DFT results

Task: estimate the HSE06 hybrid DFT result for trigonal Cs2SnF6 (P-3m1, trigonal).
Answer: magnetic moment per formula unit 0.00 μB

Task: estimate the r2SCAN meta-GGA result for Be3B6C2 (R-3c).
Answer: magnetic moment per formula unit 0.00 μB

Q: What does r2SCAN meta-GGA give for monoclinic TmLuCl6 (C2/c, monoclinic) (remark: 4f moments left out)?
A: The magnetic moment per formula unit is 0.00 μB.

Q: What does r2SCAN+U+rVV10 give for orthorhombic V3HBr5 (Cmcm, orthorhombic) (remark: the magnetic order is undecided)?
A: The magnetic moment per formula unit is 3.00 μB.

Q: What does r2SCAN meta-GGA give for orthorhombic ScMg2 (Cmmm, orthorhombic)?
A: The magnetic moment per formula unit is 0.00 μB.

Q: What does r2SCAN meta-GGA give for K5Ba3Bi4Zr4O24 (P-43m)?
A: The magnetic moment per formula unit is 0.00 μB.

Q: What does r2SCAN+D4 give for Sr2YbNbO6 (P21/c) (remark: in its own antiferromagnetic order)?
A: The magnetic moment per formula unit is 0.00 μB.

Task: estimate the HSE06 hybrid DFT result for rhombohedral SbSiTe3 (R-3, rhombohedral).
Answer: magnetic moment per formula unit 0.00 μB

Task: estimate the r2SCAN meta-GGA result for monoclinic Ba5ScO6 (C2/m, monoclinic).
Answer: magnetic moment per formula unit 0.00 μB

Task: estimate the r2SCAN meta-GGA result for monoclinic Ca2PtAg (P2_1/m, monoclinic).
Answer: magnetic moment per formula unit 0.00 μB

Q: What does r2SCAN meta-GGA give for tetragonal Sr3Nb2As4 (P-4m2, tetragonal)?
A: The magnetic moment per formula unit is 0.00 μB.

Task: estimate the r2SCAN meta-GGA result for VPt3 (Pm-3m).
Answer: magnetic moment per formula unit 1.38 μB

Task: estimate the HSE06 hybrid DFT result for monoclinic Bi2TeO6 (C2/c, monoclinic).
Answer: magnetic moment per formula unit 0.00 μB

Task: estimate the r2SCAN meta-GGA result for rhombohedral Ca2Ni17 (R-3m, rhombohedral).
Answer: magnetic moment per formula unit 10.29 μB

Q: What does r2SCAN+rVV10 give for trigonal Li2NiCl6 (P-31m, trigonal)?
A: The magnetic moment per formula unit is 0.00 μB.

Q: What does HSE06+D3 give for SO3I2Cl (P-1)?
A: The magnetic moment per formula unit is 0.00 μB.

Task: estimate the r2SCAN meta-GGA result for rhombohedral Ca3FeRhO6 (R-3c, rhombohedral).
Answer: magnetic moment per formula unit 0.00 μB

Task: estimate the r2SCAN meta-GGA result for triclinic In5Ge3 (P-1, triclinic).
Answer: magnetic moment per formula unit 0.00 μB

Task: estimate the HSE06 hybrid DFT result for H4FeO2Br2 (C2/m) (remark: other calculations of this phase find no net moment).
Answer: magnetic moment per formula unit 4.00 μB

Task: estimate the HSE06 hybrid DFT result for orthorhombic BaThO3 (Pnma, orthorhombic).
Answer: magnetic moment per formula unit 0.00 μB

Q: What does r2SCAN meta-GGA give for hexagonal Ho2SbTe (P-6m2, hexagonal) (remark: 4f moments left out)?
A: The magnetic moment per formula unit is 0.00 μB.

Task: estimate the r2SCAN meta-GGA result for InGa6Al5O18 (P3).
Answer: magnetic moment per formula unit 0.00 μB

Q: What does r2SCANh give for monoclinic In2Ge2O7?
A: The magnetic moment per formula unit is 0.00 μB.

Q: What does r2SCAN meta-GGA give for Ca4AuSb3 (C2/m)?
A: The magnetic moment per formula unit is 0.00 μB.

Q: What does r2SCAN+U give for rhombohedral BaNiCoO4 (R-3, rhombohedral)?
A: The magnetic moment per formula unit is 0.00 μB.

Task: estimate the r2SCAN0 result for rhombohedral Sr4HfO6 (R-3c, rhombohedral).
Answer: magnetic moment per formula unit 0.00 μB

Q: What does r2SCAN+U give for rhombohedral CuFe5(PO4)6 (R3, rhombohedral)?
A: The magnetic moment per formula unit is 3.00 μB.

Task: estimate the HSE06 hybrid DFT result for orthorhombic BiTa3Nb8O28F4 (Cmmm, orthorhombic).
Answer: magnetic moment per formula unit 0.00 μB

Task: estimate the r2SCAN+D4 result for rhombohedral UNBr (R-3m, rhombohedral) (remark: the magnetic order is undecided).
Answer: magnetic moment per formula unit 2.00 μB

Task: estimate the r2SCAN meta-GGA result for monoclinic Sr2P2Se6 (P2_1/c, monoclinic).
Answer: magnetic moment per formula unit 0.00 μB

Task: estimate the r2SCAN meta-GGA result for ScVP (P4/nmm).
Answer: magnetic moment per formula unit 0.00 μB

Q: What does DFT (PBEsol) give for trigonal Ni2PCl (P3m1, trigonal)?
A: The magnetic moment per formula unit is 0.43 μB.